DFT results

crystal  symmetry  case  functional  work function [eV]
(11-20) Ba<sub>6</sub>Pd<sub>2</sub>Zn surface  No. 162  11.8 Å thin film  HISS  2.2
Ti6CoS2  P-62m  (10-10) surface, 5.8 Å film  HSE  3.9
(0 1 1) NbCo<sub>2</sub>B surface  No. 14  outermost layer B, subsurface Co  r²SCAN  4.5
V8Mo  I4/mmm  (101) surface, 8.5 Å film  N12  3.5
(10-11) Hf<sub>2</sub>InN surface  No. 194  outermost layer N, subsurface In  r²SCAN  4.0
(10-10) Ba<sub>5</sub>Cr<sub>5</sub>O<sub>14</sub> surface  No. 164  outermost layer O (out of Ba<sub>2</sub>CrO<sub>2</sub>), subsurface Ba<sub>2</sub>CrO (out of Ba<sub>2</sub>CrO<sub>2</sub>) and O  r²SCAN  3.3
(0 0 1) Nb<sub>2</sub>Se surface  No. 129  -  r²SCAN  4.0
(1 0 0) W<sub>2</sub>RuPt surface  No. 139  3.9 Å thin film  BEEF-vdW  4.7
(0 1 0) NiAgSe<sub>3</sub> surface  No. 12  5.8 Å thin film  r²SCAN  5.5
(0 1 1) W<sub>2</sub>CoB<sub>2</sub> surface  No. 71  without spin polarization  r²SCAN  4.5
(1 1 1) Hf<sub>4</sub>N surface  No. 221  outermost layer N, subsurface 4 Hf  r²SCAN  4.3
(0001) Fe<sub>3</sub>GaSn<sub>2</sub> surface  No. 191  -  r²SCAN  4.8
MnPd4  I4/m  (110) surface, ending in Pd over Mn  r²SCAN  4.4
ScRe2  P63/mmc  (0001) surface, ending in Sc over 3 Re  r²SCAN  2.6
(1 0 0) HfTaFe<sub>4</sub> surface  No. 216  outermost layer Hf, subsurface 2 Fe  r²SCAN  3.4
(2 1 0) In<sub>4</sub>Se surface  No. 87  -  r2SCAN+rVV10  4.0
(1 0 1) Zr<sub>5</sub>Te<sub>4</sub> surface  No. 87  7.2 Å thin film  r²SCAN  3.7
CoSn2  I4/mcm  (301) surface  r²SCAN  4.3
(1 0 1) Hf<sub>4</sub>InSn surface  No. 124  8.6 Å thin film  GGA-PBEsol  3.9
(001)-oriented Cu₂ErSi₂ surface  No. 139  Er-terminated, with Si beneath  r²SCAN  2.4
Mn<sub>3</sub>Si (trimanganese silicide)  No. 139  (1 0 0) face  r²SCAN  4.6
(10-10) MnNi<sub>5</sub> surface  No. 189  3.7 Å thin film  optB88-vdW  4.2
Ta3NbSi2  Cmmm  (111) surface  r²SCAN  4.0
(0 1 0) TcP<sub>3</sub> surface  No. 62  6.1 Å thin film  DFT-LDA  4.8